Ag1 Ir3 Y4 (P4/mmm); r²SCAN; unit cell volume (Z = 1): 165.9 Å³
Ir1 Ta3 Zr2 (P6<sub>3</sub>/mmc); r²SCAN+SOC; volume of the conventional unit cell: 231.8 Å³; number of formula units Z: 2
Al4 Mo2 Nb3 Ti1 (P1); r²SCAN; volume of the unit cell: 162.7 Å³; number of atoms in the cell: 10
Mn1 Pt9 Ta2 (P4/mmm); GGA-PBEsol; cell volume: 182.5 Å³; number of atoms in the cell: 12
HfSn2S2Te2Se2 (Cm); rev-vdW-DF2; volume of the conventional unit cell (18 atoms): 487.6 Å³
Co2 Fe1 Pd2 (C2/m); PET-OMat-S (machine-learned potential); unit cell volume (10 atoms): 130.5 Å³; volume per atom: 13.05 Å³
Al2 O6 Y1 Yb1 (P-3m1); GGA-PBEsol; conventional cell volume (Z = 1): 114.3 Å³
Cd2 O3 Sr1 (P-3m1); r²SCAN; unit cell volume: 86.10 Å³; number of atoms in the cell: 6
Cr2 O13 P4 (P2<sub>1</sub>/c); r²SCAN+U; conventional cell volume (76 atoms): 906.7 Å³
stannite Cu<sub>2</sub>HgSiTe<sub>4</sub> (I-42m); DFT-LDA; unit cell volume: 427.6 Å³; number of formula units Z: 2
Ca1 F6 Li1 Y1 (P-3); r²SCAN; cell volume: 205.6 Å³; number of formula units Z: 2; volume per atom: 11.42 Å³
GaSiSe (R-3m); r²SCAN+rVV10; unit cell volume (hexagonal axes): 416.9 Å³; number of atoms in the cell: 18